We ran r2SCAN+rVV10 on CsMn4As3 (P4/mmm) and found that its magnetic moment per formula unit is 0.00 μB.

When LiGaGe2As4 (I-42m) is calculated with DFT-r2SCAN, the magnetic moment per formula unit is 0.00 μB.

When CrMoSb2O6 (R3) is calculated with DFT-r2SCAN, the magnetic moment per formula unit is 0.00 μB.

We ran r2SCAN+U+rVV10 on the sodium thallium manganese iodide NaTlMnI6 (P312) and found that its magnetic moment per formula unit is 0.00 μB.

When Y4Si2Te9 (C2/m) is calculated with r2SCAN+rVV10, the magnetic moment per formula unit is 0.00 μB.

We ran DFT-r2SCAN on intermetallic Sc3MgIr4 (R-3m) and found that its magnetic moment per formula unit is 0.00 μB.

When the tungsten molybdenum chromium nitride WMoCrN3 (R32) is calculated with SCAN (remark: another spin order may be lower), the magnetic moment per formula unit is 2.56 μB.

When intermetallic Pt3HgTl2 (P6/mmm) is calculated with DFT-r2SCAN, the magnetic moment per formula unit is 0.00 μB.

When the ruthenium chromium antimonide Ru2CrSb (Fm-3m) is calculated with DFT-r2SCAN, the magnetic moment per formula unit is 0.00 μB.

We ran DFT-r2SCAN on the lutetium osmium carbide Lu3OsC4 (Immm) and found that its magnetic moment per formula unit is 0.00 μB.

We ran DFT-r2SCAN on Co3B (Pnma) and found that its magnetic moment per formula unit is 4.25 μB.

When intermetallic Zr2Ag2Al (P-3m1) is calculated with DFT-r2SCAN, the magnetic moment per formula unit is 0.00 μB.

We ran DFT-HSE06 on the iron arsenide Fe3As (Pm-3n) and found that its magnetic moment per formula unit is 9.03 μB.

We ran DFT (LDA) on intermetallic Co2AuZn (C2/m) (remark: another spin order may be lower) and found that its magnetic moment per formula unit is 2.67 μB.

When the cesium scandium protactinium selenide Cs2Sc2PaSe6 (C2/m) is calculated with r2SCAN+rVV10, the magnetic moment per formula unit is 1.00 μB.

When the tin tantalum selenide SnTaSe2 (P-6m2) is calculated with DFT-r2SCAN, the magnetic moment per formula unit is 0.00 μB.